HSE06 predicts that Te in R-3, rhombohedral (at p = 0.5 GPa) has a lowest Γ-point phonon frequency excluding acoustic modes (imaginary reported as negative) of 61.90 cm-1.

rVV10 gives C14H16N2O6 in P-1, triclinic (at p = 4 GPa) (remark: doubtful: the cell isn't fully relaxed) a lowest Γ-point phonon frequency excluding acoustic modes (imaginary reported as negative) of 81.97 cm-1.

r2SCAN+rVV10 gives GeH2 in P4_32_12, tetragonal a lowest Γ-point phonon frequency excluding acoustic modes (imaginary reported as negative) of 36.91 cm-1.

PET-OMat-S (machine-learned potential) predicts that AlGa2Y6Zn3 in Immm, orthorhombic has a lowest Γ-point phonon frequency excluding acoustic modes (imaginary reported as negative) of 57.31 cm-1.

PBEsol gives InMgPdRu in F-43m, cubic a lowest Γ-point phonon frequency excluding acoustic modes (imaginary reported as negative) of 156.9 cm-1.

HSE06 gives B2 PdAl in Pm-3m (+1.12% shear strain between [110] and [001]) a lowest Γ-point phonon frequency excluding acoustic modes (imaginary reported as negative) of 221.8 cm-1.

r²SCAN predicts that AgNTi2Zr in P4/mmm, tetragonal (uniaxially strained by -1% along [110]) has a lowest Γ-point phonon frequency excluding acoustic modes (imaginary reported as negative) of 120.7 cm-1.

PBEsol predicts that Ag8Ca2HgZn in P-6m2, hexagonal (lattice fixed to that of Sr2Ag8ZnHg) has a lowest Γ-point phonon frequency excluding acoustic modes (imaginary reported as negative) of 31.64 cm-1.

EAM (force field) gives MoTa10W in C2/m, monoclinic (ε_biax = +0.75% in the (001) plane) a lowest Γ-point phonon frequency excluding acoustic modes (imaginary reported as negative) of 72.25 cm-1.

SevenNet-0 (machine-learned potential) predicts that IrO4Pd in Cmmm, orthorhombic (ε_biax = +2.25% in the (001) plane) has a lowest Γ-point phonon frequency excluding acoustic modes (imaginary reported as negative) of 117.3 cm-1.

PET-OMat-S (machine-learned potential) predicts that NiSiZr in P6_3mc, hexagonal has a lowest Γ-point phonon frequency excluding acoustic modes (imaginary reported as negative) of 146.0 cm-1.

PET-MAD-S 1.6 (machine-learned potential) predicts that BeBi2Cs2K2 in R-3m, rhombohedral has a lowest Γ-point phonon frequency excluding acoustic modes (imaginary reported as negative) of 16.66 cm-1, a directionally averaged lattice thermal conductivity κ_L at 300 K of 0.318 W/m·K, a 300 K lattice thermal conductivity (LTC) transverse to the c axis of 0.319 W/m·K, a lattice thermal conductivity parallel to c (300 K) of 0.315 W/m·K and an average lattice thermal conductivity of the isotopically pure crystal at 300 K of 0.318 W/m·K.

PBEsol predicts that AuSnSrZn2 in Imm2, orthorhombic has a lowest Γ-point phonon frequency excluding acoustic modes (imaginary reported as negative) of 59.02 cm-1, an electron-phonon coupling strength λ of 0.540 and an electron mean free path (EMFP) at 300 K of 6.417 nm.

r²SCAN gives GeO4Si in Cmmm, orthorhombic (ε_biax = -2% in the (001) plane) a lowest Γ-point phonon frequency excluding acoustic modes (imaginary reported as negative) of 189.3 cm-1, a directionally averaged lattice thermal conductivity κ_L at 300 K of 65.44 W/m·K and an average lattice thermal conductivity of the isotopically pure crystal at 300 K of 69.56 W/m·K.

PBEsol predicts that HNSr2 in P-3m1, trigonal (lattice fixed to that of Ba2NH) has a lowest Γ-point phonon frequency excluding acoustic modes (imaginary reported as negative) of 96.02 cm-1.

PET-OMat-S (machine-learned potential) predicts that BaC2Ru2 in I4/mmm, tetragonal has a lowest Γ-point phonon frequency excluding acoustic modes (imaginary reported as negative) of 23.15 cm-1.